SevenNet-0 (machine-learned potential) predicts that ZrSi4C5 (P3m1) has a cell volume V (10 atoms) of 115.7 Å³.
DFT-LDA predicts that tetragonal ZrZnGe2 (P4/nmm) has a cell volume V of 130.0 Å³ and a number of formula units Z of 2.
SevenNet-l3i5 (machine-learned potential) gives monoclinic SnSi2O6 (C2) a volume of the conventional unit cell (18 atoms) of 265.8 Å³ and a volume per atom of 14.77 Å³.
HSE predicts that rhombohedral ScTa3S6 (R32) has a conventional cell volume (hexagonal axes, 30 atoms) of 566.4 Å³.
AM05 predicts that rhombohedral In3Sn2PbSb3 (R3) has a unit cell volume (hexagonal axes) of 791.1 Å³, a number of formula units Z of 3 and a volume per atom of 29.30 Å³.
MACE-MPA-0 (machine-learned potential) predicts that monoclinic Ca2SnF8 (C2/m) has a conventional cell volume (22 atoms) of 322.6 Å³.
PET-OMAD-S (machine-learned potential) gives monoclinic TiWC (Cm) a conventional cell volume of 222.6 Å³ and a number of formula units Z of 6.
DFT-LDA predicts that orthorhombic SrPd2P2 (Fmmm) has a unit cell volume (20 atoms) of 336.0 Å³ and a volume per atom of 16.80 Å³.
PBE+U gives orthorhombic EuNi4Si2 (Pnma) a volume of the conventional unit cell of 396.8 Å³, a number of atoms in the cell of 28 and a volume per atom of 14.17 Å³.
r²SCAN predicts that orthorhombic CsO2Cl (Cmcm) has a unit cell volume (16 atoms) of 369.8 Å³ and a volume per atom of 23.11 Å³.
r²SCAN predicts that ZrTiVN3 (P312) has a unit cell volume of 126.5 Å³ and a number of formula units Z of 2.
GGA-PBEsol predicts that monoclinic La2OSe2 (P21/c) has a volume of the conventional unit cell of 476.8 Å³ and a number of formula units Z of 4.